First-principles data

| Formula | Symmetry | Theory | Result |
|---|---|---|---|
| YMgTl2 | Fm-3m | DFT (PBE) | unit cell volume (Z = 4) 416.5 Å³; volume per atom 26.03 Å³ |
| bismuth selenoiodide | Cmc21 | r²SCAN+D3(BJ)-ATM | volume of the unit cell (12 atoms) 421.5 Å³ |
| cadmium arsenate | P21/c | DFT (r2SCAN) | cell volume V (52 atoms) 734.2 Å³ |
| CdRuNiPb | F-43m | DFT (r2SCAN) | cell volume V (16 atoms) 264.1 Å³; volume per atom 16.51 Å³ |
| TaNb6Bi | Pm-3 | DFT (r2SCAN) | unit cell volume 150.6 Å³; number of formula units Z 1 |
| RbMgAsCl6 | P312 | DFT (r2SCAN) | volume of the unit cell 269.7 Å³; number of atoms in the cell 9 |
| Na2CdGe | F-43m | DFT-LDA | unit-cell volume (16 atoms) 318.1 Å³; volume per atom 19.88 Å³ |
| chalcopyrite cadmium silicon arsenide | - | LAK | cell volume (16 atoms) 401.8 Å³ |
| rutile vanadium dioxide | - | hybrid DFT (HSE06) | volume of the unit cell (Z = 2) 58.33 Å³ |
| Sr3Pt2Sb4 | C2/m | r²SCAN+rVV10 | unit cell volume (18 atoms) 492.3 Å³; volume per atom 27.35 Å³ |
| Ta2CN | Imm2 | PET-MAD-S 1.6 (machine-learned potential) | volume of the conventional unit cell 89.06 Å³; number of formula units Z 2 |
| orthorhombic perovskite cesium lead chloride | - | r²SCAN+rVV10 | cell volume V 691.2 Å³; number of atoms in the cell 20; volume per atom 34.56 Å³ |